DFT results

| formula | space group | functional | result |
|---|---|---|---|
| NaY2Te3 | Immm | r²SCAN+rVV10 | unit cell volume (12 atoms) 356.3 Å³ |
| ZrY3N4 | C2/m, no. 12 | r²SCAN | cell volume 221.3 Å³; number of atoms in the cell 16 |
| clinopyroxene-type lithium metavanadate | - | r²SCAN+U | cell volume V 464.8 Å³; number of atoms in the cell 40; volume per atom 11.62 Å³ |
| BiYTl2S4 | P2/m, no. 10 | r²SCAN | cell volume V 214.4 Å³; number of formula units Z 1; volume per atom 26.80 Å³ |